Simulation summary

Q: What does r2SCAN meta-GGA give for Ga2Rh2YLa (#164)?
A: The E_hull is 54 meV atom⁻¹, the cohesive energy is 4.96 eV per atom, the total density of states (TDOS) at EF is 0.57 per eV per atom, the band value of the electronic specific heat coefficient is 8.04 mJ/(mol K²) and the density is 7.57 g cm⁻³.

Task: estimate the r2SCAN meta-GGA result for Pt3Pd4Zr (#71).
Answer: E_hull 0.0 meV atom⁻¹, cohesive energy 5.46 eV per atom, total density of states (TDOS) at EF 0.67 per eV per atom, band value of the electronic specific heat coefficient 12.64 mJ/(mol K²), density 14.63 g cm⁻³ and heat of formation with spin-orbit effects included -0.549 eV per atom

Q: What does r2SCAN meta-GGA give for ZnK2CsF6 (#14)?
A: The E_hull is 48 meV atom⁻¹, the cohesive energy is 3.50 eV per atom, the total density of states (TDOS) at EF is 0.70 per eV per atom, the band value of the electronic specific heat coefficient is 16.4 mJ/(mol K²) and the density is 3.58 g cm⁻³.

Task: estimate the r2SCAN meta-GGA result for CdLiN (#160).
Answer: E_hull 45 meV atom⁻¹, cohesive energy 2.70 eV per atom, total density of states (TDOS) at EF 0.20 per eV per atom, band value of the electronic specific heat coefficient 1.41 mJ/(mol K²) and density 5.07 g cm⁻³

Task: estimate the r2SCAN meta-GGA result for GaPdLa4 (#15).
Answer: E_hull 58 meV atom⁻¹, cohesive energy 4.26 eV per atom, total density of states (TDOS) at EF 0.88 per eV per atom, band value of the electronic specific heat coefficient 12.42 mJ/(mol K²) and density 6.92 g cm⁻³

Task: estimate the r2SCAN meta-GGA result for NbTi3C2As2 (#156).
Answer: E_hull 11 meV atom⁻¹, cohesive energy 6.14 eV per atom, total density of states (TDOS) at EF 0.55 per eV per atom, band value of the electronic specific heat coefficient 10.32 mJ/(mol K²) and density 6.30 g cm⁻³

Task: estimate the r2SCAN meta-GGA result for InZn2Au2Ba (#164).
Answer: E_hull 70 meV atom⁻¹, cohesive energy 2.84 eV per atom, total density of states (TDOS) at EF 0.41 per eV per atom, band value of the electronic specific heat coefficient 5.82 mJ/(mol K²), density 9.33 g cm⁻³ and heat of formation with spin-orbit effects included -0.474 eV per atom

Task: estimate the r2SCAN meta-GGA result for InPt5Sc6 (#65).
Answer: E_hull 40 meV atom⁻¹, cohesive energy 5.75 eV per atom, total density of states (TDOS) at EF 0.56 per eV per atom, band value of the electronic specific heat coefficient 15.7 mJ/(mol K²), density 10.22 g cm⁻³ and heat of formation with spin-orbit effects included -1.146 eV per atom